{"formula": "AlMg2Ge", "sg": "P2_1/m", "xc": "DFT-r2SCAN", "cell volume V [Å³]": 154.2, "number of atoms in the cell": 8}
{"formula": "Zn3HfSc2", "sg": "P4/mmm", "xc": "DFT-r2SCAN", "cell volume V (Z = 1) [Å³]": 109.0}
{"formula": "AlWNbTi", "sg": "I-4m2", "xc": "SevenNet-0 (machine-learned potential)", "cell volume V (Z = 2) [Å³]": 132.2, "volume per atom [Å³]": 16.52}
{"formula": "delafossite AgInO2", "sg": "R-3m", "xc": "DFT-PBEsol", "cell volume V (hexagonal axes) [Å³]": 175.6, "number of formula units Z": 3}
{"formula": "FeMn2Te3", "sg": "Pmmn", "xc": "r2SCAN+rVV10", "cell volume V (12 atoms) [Å³]": 333.0, "volume per atom [Å³]": 27.75}
{"formula": "HgSe2", "sg": "Pa-3", "xc": "DFT (LDA)", "cell volume V (12 atoms) [Å³]": 291.7}
{"formula": "zinc-blende BP", "sg": "F-43m", "xc": "PBE+D3", "cell volume V [Å³]": 94.29, "number of atoms in the cell": 8}
{"formula": "Pt2Mo-type Ni2Mo", "xc": "HSE12s", "cell volume V [Å³]": 70.50, "number of atoms in the cell": 6}
{"formula": "MnFe4Pd2Ni", "sg": "P4/mmm", "xc": "PET-OMat-S (machine-learned potential)", "cell volume V (8 atoms) [Å³]": 99.94, "volume per atom [Å³]": 12.49}
{"formula": "BiSnCu", "sg": "P6_3mc", "xc": "r2SCAN-L", "cell volume V (Z = 2) [Å³]": 152.0, "volume per atom [Å³]": 25.33}
{"formula": "In2B2N3As", "sg": "Pmm2", "xc": "DFT-PBEsol", "cell volume V (Z = 1) [Å³]": 105.4}
{"formula": "Fe3Li2SbO8", "sg": "P6_3mc", "xc": "r2SCAN+U", "cell volume V (Z = 2) [Å³]": 294.0}
{"formula": "SnMgS2", "sg": "P4/nmm", "xc": "r2SCAN+rVV10", "cell volume V [Å³]": 207.7, "number of formula units Z": 2}
{"formula": "Mg2Cd2S3Se", "sg": "Pmmm", "xc": "SOGGA11", "cell volume V [Å³]": 159.0, "number of formula units Z": 1}
{"formula": "GaZr3", "sg": "Pm-3n", "xc": "DFT-r2SCAN", "cell volume V [Å³]": 166.4, "number of atoms in the cell": 8}
{"formula": "Zn2SnSiAs3P", "sg": "P1", "xc": "DFT-PBEsol", "cell volume V [Å³]": 179.1, "number of formula units Z": 1}
{"formula": "AuNa2RbO2", "sg": "Pnnm", "xc": "DFT-r2SCAN", "cell volume V (Z = 2) [Å³]": 225.5}
{"formula": "MnVZrSc", "sg": "Pmmm", "xc": "SevenNet-l3i5 (machine-learned potential)", "remark": "not the ground state", "cell volume V (Z = 1) [Å³]": 70.04}
{"formula": "NiAs-type NbS", "sg": "P6_3/mmc", "xc": "PET-MAD-S 1.6 (machine-learned potential)", "cell volume V [Å³]": 62.66, "number of formula units Z": 2, "volume per atom [Å³]": 15.66}
{"formula": "Na2In2GeS6", "sg": "Cc", "xc": "rVV10", "cell volume V (Z = 4) [Å³]": 1127, "volume per atom [Å³]": 25.61}
{"formula": "HgAs2O6", "sg": "P-31m", "xc": "DFT-PBE", "cell volume V (Z = 1) [Å³]": 108.8}
{"formula": "CoRb2Cl6", "sg": "Fm-3m", "xc": "r2SCAN+U", "cell volume V (Z = 4) [Å³]": 941.8, "volume per atom [Å³]": 26.16}
{"formula": "RhGe", "sg": "Pnma", "xc": "MS2", "cell volume V (Z = 4) [Å³]": 117.8, "volume per atom [Å³]": 14.72}
{"formula": "PbSiTe3", "sg": "C2/m", "xc": "r2SCAN+rVV10", "cell volume V (Z = 4) [Å³]": 685.2}
{"formula": "Ni2Cu3Al3", "sg": "C2/m", "xc": "DFT-PBEsol", "cell volume V (Z = 2) [Å³]": 195.6}
{"formula": "TiNbPb2O6", "sg": "P4/mmm", "xc": "SevenNet-l3i5 (machine-learned potential)", "cell volume V (Z = 1) [Å³]": 132.4}
{"formula": "MoCrNb4B4", "sg": "P4/m", "xc": "PET-OMat-S (machine-learned potential)", "cell volume V (10 atoms) [Å³]": 119.9}
{"formula": "CaGaN", "sg": "P4/nmm", "xc": "DFT-PBEsol", "cell volume V [Å³]": 93.12, "number of formula units Z": 2}
{"formula": "Ga2InAsSb2", "sg": "Imm2", "xc": "r2SCAN+D4", "cell volume V (Z = 2) [Å³]": 339.5, "volume per atom [Å³]": 28.29}
{"formula": "AlBaSiH", "sg": "P3m1", "xc": "PET-OMAD-S+D3(BJ) (machine-learned potential)", "cell volume V [Å³]": 77.96, "number of atoms in the cell": 4}
{"formula": "RhRaF6", "sg": "R-3m", "xc": "DFT-r2SCAN", "cell volume V (hexagonal axes, 24 atoms) [Å³]": 368.2}
{"formula": "Sn5AlMn6Zr", "sg": "P-6m2", "xc": "DFT-r2SCAN", "cell volume V [Å³]": 236.2, "number of formula units Z": 1}